Computed values

monoclinic CoMgSi2O6 in C2/c, monoclinic was studied in r2SCAN+U, where its electric field gradient (EFG) V_zz at magnesium nuclei equals -2.33 ×10²¹ V/m², its asymmetry parameter of the electric field gradient at Mg equals 0.05, its Mg NQCC (absolute value) equals 11.2 MHz, its position of the highest-frequency peak in the magnesium NQR spectrum equals 3.36 MHz, its electric field gradient (EFG) V_zz at cobalt nuclei equals 9.78 ×10²¹ V/m² and its asymmetry parameter of the electric field gradient at Co equals 0.69.